Simulation summary

r²SCAN+rVV10 gives SrIn2Bi (P4/mmm) a shear modulus G of 17.9 GPa, an E-modulus of 46.5 GPa, a Poisson's ratio of 0.30, a density ρ of 7.42 g/cc, an inverse volume compressibility of 38.1 GPa and an AU of 0.19.
r²SCAN gives ordered Ta2.5Nb0.5Sn (No. 115) a shear modulus G of 39.6 GPa, an E-modulus of 111 GPa, a Poisson's ratio of 0.40, a density ρ of 13.8 g/cc, an inverse volume compressibility of 188 GPa and an AU of 2.7.